Formula; Symmetry; System; Theory; Result
ordered Mo3Ge0.5Si0.5; Pm-3; -; r2SCAN; "shear modulus 135 GPa; Young's modulus 345 GPa; Poisson ratio 0.28; density 9.49 g/cm³; hydrostatic bulk modulus 259 GPa; universal anisotropy index 0.15"
L21 Pd2TiAl; -; -; r2SCAN; "permittivity at 633 nm (ε1) 1.9; permittivity at 633 nm (ε2) 15"
Mg2ScV3N6; C2/m; double counting: fixed, bands: pbesol, kelvin: 600; PBEsol+DMFT at 600 K with a fixed double counting, paramagnetic; "paramagnet's gap by DMFT 0.0 eV; mass enhancement by DMFT 1.52; electronic heat capacity coefficient γ by DMFT, per formula unit 30.7 mJ/(mol K²); paramagnet's largest lasting local moment along one axis by DMFT 0.44 μB; largest instantaneous local moment along one axis by DMFT 1.73 μB"
wurtzite CdSe; P63mc; Cd on the Se site (Cd_Se), at the chemical potential limit most favorable to the defect; r²SCAN+rVV10 with HSE06 band edges; formation energy with Fermi level at valence band top (charge +2) -0.21 eV